r2SCAN+rVV10 with HSE06 band edges predicts that interstitial sulfur (S_{i}) in Bi2Se2S (space group Pnma) (at the allowed chemical potentials that minimize its formation energy) has a formation energy ΔEf with the Fermi level at the center of the bandgap of 1.08 eV.

r2SCAN+rVV10 with HSE06 band edges gives Cl on O's site in PdSe2O5 (space group C2/c) (site 8f at 0.13 0.23 0.13, in equilibrium with the phases into which the crystal would decompose) a formation energy ΔEf with the Fermi level at the center of the bandgap of 1.92 eV.

r2SCAN+rVV10 with HSE06 band edges gives Be on B's site in SnB2O3F2 (space group P31m) (in the growth that favours it most) (remark: further charges may be stable) a formation energy ΔEf with the Fermi level at the center of the bandgap of -0.14 eV.

r2SCAN+rVV10 with HSE06 band edges predicts that Au on K's site in K3Au3Sb2 (space group R-3m) (site 6c at 0 0 0.42, in the growth that favours it most) (remark: From another starting structure this defect rearranged the whole cell, so a lower form exists, its energies are upper limits, and its levels may be wrong) has a formation energy ΔEf with the Fermi level at the center of the bandgap of 0.84 eV.

r2SCAN with HSE06 band edges gives a zinc atom occupying a gallium lattice site (Zn_{Ga}) in MgGa2SiN4 (space group I-42m) (at the allowed chemical potentials that minimize its formation energy) (remark: further charges may be stable) a formation energy ΔEf with the Fermi level at the center of the bandgap of 1.29 eV.

r2SCAN with HSE06 band edges predicts that a magnesium atom occupying an indium lattice site (Mg_{In}) in In2AlN3 (indium aluminum nitride) (space group Cmc2_1) (host decomposition products as atomic reservoirs) (remark: further charges may be stable) has a formation energy ΔEf with the Fermi level at the center of the bandgap of 1.16 eV.

r2SCAN with HSE06 band edges gives a carbon-on-silicon antisite (C_{Si}) in SiC (space group P3m1) (1b site (1/3, 2/3, 0.6), under the growth conditions most favorable for the defect) a formation energy ΔEf with the Fermi level at the center of the bandgap of 3.28 eV.

r2SCAN+rVV10 with HSE06 band edges gives interstitial H in pyrite-type MgTe2 (space group Pa-3) (in the growth that favours it most) a formation energy ΔEf with the Fermi level at the center of the bandgap of 1.88 eV.

r2SCAN+rVV10 with HSE06 band edges predicts that hydrogen at an interstitial site (H_{i}) in Cs2Te3 (cesium telluride) (space group Cmc2_1) (at the allowed chemical potentials that minimize its formation energy) has a formation energy ΔEf with the Fermi level at the center of the bandgap of 1.27 eV.

r2SCAN+rVV10 with HSE06 band edges gives a niobium atom occupying a titanium lattice site (Nb_{Ti}) in Ba4TiSb4 (barium titanium antimonide) (space group P4_2/nmc) (at the allowed chemical potentials that minimize its formation energy) (remark: further charges may be stable) a formation energy ΔEf with the Fermi level at the center of the bandgap of 0.83 eV.

r2SCAN with HSE06 band edges gives hydrogen at an interstitial site (H_{i}) in PtAs2 (platinum arsenide) (space group Pa-3) (at the allowed chemical potentials that minimize its formation energy) a formation energy ΔEf with the Fermi level at the center of the bandgap of 1.94 eV.

r2SCAN with HSE06 band edges predicts that a silicon atom occupying an antimony lattice site (Si_{Sb}) in AlSnSbO6 (space group P-31c) (at the allowed chemical potentials that minimize its formation energy) (remark: further charges may be stable) has a formation energy ΔEf with the Fermi level at the center of the bandgap of 2.08 eV.